At the DFT-r2SCAN level, Sr2MgPt3Ga4 in P-4m2 shows an ε″ (interband, 3 eV) of 6.2 and an ε″ (interband, 5 eV) of 5.1.
According to DFT-r2SCAN, orthorhombic C$_{2}$ReTm$_{2}$ in Pnma, no. 62 has an ε″ (interband, 0.5 eV) of 23, an ε″ (interband, 0.75 eV) of 18, an ε″ (interband, 1 eV) of 15, an ε″ (interband, 1.25 eV) of 14, an ε″ (interband, 1.5 eV) of 18 and an ε″ (interband, 2 eV) of 14.
At the DFT-r2SCAN level, orthorhombic Ca$_{3}$PbPd$_{3}$Tl$_{2}$ in Amm2, no. 38 shows an ε″ (interband, 0.5 eV) of 68, an ε″ (interband, 0.75 eV) of 53, an ε″ (interband, 1 eV) of 40, an ε″ (interband, 1.25 eV) of 29, an ε″ (interband, 1.5 eV) of 24 and an ε″ (interband, 2 eV) of 16.
At the DFT-r2SCAN level, orthorhombic Pd$_{3}$Ti$_{2}$ in Cmcm, no. 63 shows an ε″ (interband, 0.5 eV) of 69, an ε″ (interband, 0.75 eV) of 48, an ε″ (interband, 1 eV) of 26, an ε″ (interband, 1.25 eV) of 19, an ε″ (interband, 1.5 eV) of 15 and an ε″ (interband, 2 eV) of 17.
According to r2SCAN+rVV10, hexagonal yttrium monotelluride in P6$_{3}$/mmc, no. 194 has an ε″ (interband, 0.5 eV) of 57, an ε″ (interband, 0.75 eV) of 51, an ε″ (interband, 1 eV) of 35, an ε″ (interband, 1.25 eV) of 21, an ε″ (interband, 1.5 eV) of 14 and an ε″ (interband, 2 eV) of 5.0.
At the DFT-r2SCAN level, Ag5AuZn4 in C2/m shows an ε″ (interband, 3 eV) of 5.8 and an ε″ (interband, 5 eV) of 3.3.
According to DFT-r2SCAN, hexagonal LaMgZn$_{4}$ in P6/mmm, no. 191 has an ε″ (interband, 0.5 eV) of 45, an ε″ (interband, 0.75 eV) of 53, an ε″ (interband, 1 eV) of 46, an ε″ (interband, 1.25 eV) of 26, an ε″ (interband, 1.5 eV) of 21 and an ε″ (interband, 2 eV) of 19.
According to DFT-r2SCAN, triclinic Ag$_{4}$Au$_{2}$In$_{3}$ in P$\bar{1}$, no. 2 has an ε″ (interband, 3 eV) of 7.5 and an ε″ (interband, 5 eV) of 3.2.
At the DFT-r2SCAN level, monoclinic La$_{6}$Ru$_{2}$Zn in C2/m, no. 12 shows an ε″ (interband, 0.5 eV) of 86, an ε″ (interband, 0.75 eV) of 54, an ε″ (interband, 1 eV) of 44, an ε″ (interband, 1.25 eV) of 35, an ε″ (interband, 1.5 eV) of 30 and an ε″ (interband, 2 eV) of 21.
At the DFT-r2SCAN level, tetragonal CaSn in I4/mmm, no. 139 shows an ε″ (interband, 0.5 eV) of 17, an ε″ (interband, 0.75 eV) of 17, an ε″ (interband, 1 eV) of 24, an ε″ (interband, 1.25 eV) of 19, an ε″ (interband, 1.5 eV) of 17 and an ε″ (interband, 2 eV) of 15.
At the DFT-r2SCAN level, monoclinic S$_{5}$SiY$_{5}$ in C2/m, no. 12 shows an ε″ (interband, 3 eV) of 3.4 and an ε″ (interband, 5 eV) of 5.6.
According to DFT-r2SCAN, hexagonal C$_{2}$Nb$_{4}$PSb in P$\bar{6}$m2, no. 187 has an ε″ (interband, 3 eV) of 13 and an ε″ (interband, 5 eV) of 12.
At the DFT-r2SCAN level, cubic CoNi$_{3}$Si$_{8}$ in Pm$\bar{3}$m, no. 221 shows an ε″ (interband, 0.5 eV) of 29, an ε″ (interband, 0.75 eV) of 32, an ε″ (interband, 1 eV) of 16, an ε″ (interband, 1.25 eV) of 9.5, an ε″ (interband, 1.5 eV) of 8.2 and an ε″ (interband, 2 eV) of 8.7.
At the DFT-r2SCAN level, cubic AuSSb in P2$_{1}$3, no. 198 shows an ε″ (interband, 3 eV) of 11 and an ε″ (interband, 5 eV) of 7.0.
At the DFT-r2SCAN level, tetragonal SnTaZr in I4/mmm, no. 139 shows an ε″ (interband, 3 eV) of 14 and an ε″ (interband, 5 eV) of 11.
At the r2SCAN+rVV10 level, orthorhombic Bi$_{3}$NiSr in Pmn2$_{1}$, no. 31 shows an ε″ (interband, 3 eV) of 13 and an ε″ (interband, 5 eV) of 6.5.